First-principles data

According to r2SCAN+rVV10, a 2D form of Pt$_3$CoSe$_8$ (R-3m, #166) (1 monolayer) has an average nearest-neighbor distance ⟨d$_{NN}$⟩ of 2.430 Å, a geometric thickness (center to center of the outermost atoms) of 2.749 Å and an a-axis lattice constant of 7.182 Å.

At the r2SCAN meta-GGA level, CuMnHf$_2$ (P4/mmm, #123) shows a Hf magnetic moment of -0.36 μ_B, a Mn magnetic moment of 3.31 μ_B and a Cu magnetic moment of -0.04 μ_B.

At the r2SCAN meta-GGA level, Ga$_4$Cu$_3$Ca$_2$ (Fmmm, #69) shows a ⟨q$_{Bader}$⟩(Ca) of 1.35 e, a ⟨q$_{Bader}$⟩(Cu) of -0.45 e and a ⟨q$_{Bader}$⟩(Ga) of -0.33 e.

According to DFT (PBEsol), Sn$_6$STe$_5$ (P-3m1, #164) (at p = 3 GPa) has a min. optical phonon freq. at Γ (imag. as negative) of 37.49 cm⁻¹.